Crystal & Space group & System & Method & Result & experiment \\
\hline
PdAu6Al2 & C2/m & - & DFT (r2SCAN) & energy above the convex hull 26 meV atom⁻¹; cohesive energy per atom 3.83 eV/atom; total density of states (TDOS) at E_F 0.30 per eV per atom; unrenormalised electronic heat capacity coefficient 6.30 mJ/(mol K²); D_calc 14.73 g cm⁻³; heat of formation with spin-orbit effects included -0.307 eV/atom & - \\
rhombohedral Ba6Re2ON6 & R-3, rhombohedral & - & DFT (r2SCAN) & Cv (T = 50 K) 134 J/(mol K); Cv (T = 100 K) 232 J/(mol K); Cv (T = 200 K) 300 J/(mol K); Cv (T = 298 K) 327 J/(mol K); Cv (T = 600 K) 358 J/(mol K); Cv (T = 1000 K) 368 J/(mol K) & - \\
Co2PtAl3 & - & (110) film, about 8 Å thick, orientation given in the ordered crystal's axes, with ruthenium in place of the outermost aluminum & PBEsol+DMFT & Sommerfeld parameter γ 65.64 mJ/(mol K²) & - \\
orthorhombic SrMg6Sn6 & Immm, orthorhombic & - & DFT (r2SCAN) & energy above the convex hull 119 meV atom⁻¹; cohesive energy per atom 2.63 eV/atom; total density of states (TDOS) at E_F 0.45 per eV per atom; unrenormalised electronic heat capacity coefficient 13.9 mJ/(mol K²); D_calc 4.79 g cm⁻³; heat of formation with spin-orbit effects included -0.201 eV/atom & - \\
monoclinic Y4FeRuCo2 & Pm, monoclinic & (010) plane strained biaxially by +0.75% & PBEsol+DMFT & Sommerfeld parameter γ 53.472 mJ/(mol K²) & - \\
La3Ni2N6 & I4/mmm & on the lattice of La3Ni2O6 & PBEsol+DMFT & Sommerfeld parameter γ 18.60 mJ/(mol K²) & - \\
orthorhombic Sc5Zr5As6 & Amm2, orthorhombic & - & DFT (r2SCAN) & energy above the convex hull 34 meV atom⁻¹; cohesive energy per atom 5.30 eV/atom; total density of states (TDOS) at E_F 0.45 per eV per atom; unrenormalised electronic heat capacity coefficient 17.1 mJ/(mol K²); D_calc 6.01 g cm⁻³ & - \\
NaCl-type BaTe & - & - & PET-OMAD-S (machine-learned potential) & direction-averaged CLTE at 300 K 17.59 ppm/K; mean Gruneisen parameter ⟨γ⟩ (300 K) 1.634; C_p at 300 K 50.54 J/(mol K); S at 298.15 K 101.86 J/(mol K) & standard entropy 99.6 J/(mol K) (298 K) \\
orthorhombic VMnIrRh & Pmmm, orthorhombic & - & PBEsol+DMFT & Sommerfeld parameter γ 32.996 mJ/(mol K²) & - \\
B2 FeSi & - & - & PBEsol+DMFT & Sommerfeld parameter γ 1.972 mJ/(mol K²) & FeSi (cubic, P213): Sommerfeld coefficient 5.1 mJ/(mol K²) (linear term below 0.1 K, from defect-induced carriers) \\
orthorhombic Ca2Fe2Co3C4 & Fmmm, orthorhombic & - & DFT (r2SCAN) & energy above the convex hull 214 meV atom⁻¹; cohesive energy per atom 5.28 eV/atom; total density of states (TDOS) at E_F 0.16 per eV per atom; unrenormalised electronic heat capacity coefficient 4.2 mJ/(mol K²); D_calc 5.96 g cm⁻³ & - \\
monoclinic Y4CuIn & C2/c, monoclinic & - & DFT (r2SCAN) & energy above the convex hull 92 meV atom⁻¹; cohesive energy per atom 4.04 eV/atom; total density of states (TDOS) at E_F 0.75 per eV per atom; unrenormalised electronic heat capacity coefficient 10.56 mJ/(mol K²); D_calc 5.31 g cm⁻³ & - \\
CeCd2 & P6/mmm & - & DFT (r2SCAN) & energy above the convex hull 0.0 meV atom⁻¹; cohesive energy per atom 2.39 eV/atom; total density of states (TDOS) at E_F 0.62 per eV per atom; unrenormalised electronic heat capacity coefficient 4.41 mJ/(mol K²); D_calc 7.92 g cm⁻³ & - \\
tavorite-type V(PO4)F & - & - & r2SCAN+U & phonon entropy at 100 K 23.1 J/(mol K); phonon entropy at 200 K 67.2 J/(mol K); phonon entropy at 298 K 107.8 J/(mol K); phonon entropy at 600 K 203.0 J/(mol K); phonon entropy at 1000 K 284.2 J/(mol K) & - \\
RbKSi2 & P23 & - & r2SCAN, harmonic & first phonon band gap edge ratio from r2SCAN (upper/lower, 1 when there is no gap) 1.7; ZPVE (r²SCAN) 29.6 meV atom⁻¹; phonon entropy at 298 K calculated with r2SCAN 157.6 J/(mol K) & - \\
orthorhombic IrRuO4 & Cmmm, orthorhombic & m/n superlattice, m = 1, n = 1 & PBEsol+DMFT & Sommerfeld parameter γ 10.950 mJ/(mol K²) & - \\
tetragonal CoNi2Al3 & P4/mmm, tetragonal & - & DFT (r2SCAN) & lowest q = 0 optical phonon frequency ν_opt (minus sign if imaginary) 154.4 cm^-1; direction-averaged CLTE at 300 K 10.16 ppm/K; mean Gruneisen parameter ⟨γ⟩ (300 K) 1.757; C_p at 300 K 134.94 J/(mol K); S at 298.15 K 140.76 J/(mol K) & - \\
rhombohedral LaPd4In3 & R-3m, rhombohedral & - & DFT (r2SCAN) & energy above the convex hull 64 meV atom⁻¹; cohesive energy per atom 4.12 eV/atom; total density of states (TDOS) at E_F 0.47 per eV per atom; unrenormalised electronic heat capacity coefficient 8.88 mJ/(mol K²); D_calc 9.36 g cm⁻³ & - \\
orthorhombic Ti3Ni3Pt2 & Pmmm, orthorhombic & - & DFT (r2SCAN) & energy above the convex hull 83 meV atom⁻¹; cohesive energy per atom 5.57 eV/atom; total density of states (TDOS) at E_F 0.61 per eV per atom; unrenormalised electronic heat capacity coefficient 11.52 mJ/(mol K²); D_calc 10.88 g cm⁻³; heat of formation with spin-orbit effects included -0.650 eV/atom & - \\
HfNb2Te2 & I4/mmm & - & r2SCAN+rVV10 & energy above the convex hull 131 meV atom⁻¹; cohesive energy per atom 5.50 eV/atom; total density of states (TDOS) at E_F 0.60 per eV per atom; unrenormalised electronic heat capacity coefficient 7.05 mJ/(mol K²); D_calc 8.96 g cm⁻³; heat of formation with spin-orbit effects included -0.454 eV/atom & - \\
antifluorite Li2S & Fm-3m & - & PET-OMAD-S (machine-learned potential) & lowest q = 0 optical phonon frequency ν_opt (minus sign if imaginary) 331.2 cm^-1; direction-averaged CLTE at 300 K 25.72 ppm/K; mean Gruneisen parameter ⟨γ⟩ (300 K) 1.314; C_p at 300 K 64.53 J/(mol K); S at 298.15 K 60.06 J/(mol K) & standard entropy 61 J/(mol K) (298 K) \\
tetragonal AgTeSe & I4mm, tetragonal & - & r2SCAN+rVV10 & energy above the convex hull 37 meV atom⁻¹; cohesive energy per atom 2.83 eV/atom; total density of states (TDOS) at E_F 0.40 per eV per atom; unrenormalised electronic heat capacity coefficient 2.85 mJ/(mol K²); D_calc 7.24 g cm⁻³; heat of formation with spin-orbit effects included -0.030 eV/atom & - \\
tetragonal Cs2PdI2Cl4 & I4/mmm, tetragonal & - & r2SCAN+rVV10 & phonon entropy at 50 K 92.7 J/(mol K); phonon entropy at 100 K 195.3 J/(mol K); phonon entropy at 200 K 327.6 J/(mol K); phonon entropy at 298 K 412.2 J/(mol K); phonon entropy at 600 K 565.2 J/(mol K); phonon entropy at 1000 K 679.5 J/(mol K) & - \\
orthorhombic Ti5NbFe6 & Immm, orthorhombic & - & DFT (r2SCAN) & energy above the convex hull 39 meV atom⁻¹; cohesive energy per atom 4.99 eV/atom; total density of states (TDOS) at E_F 0.57 per eV per atom; unrenormalised electronic heat capacity coefficient 16.1 mJ/(mol K²); D_calc 6.73 g cm⁻³ & - \\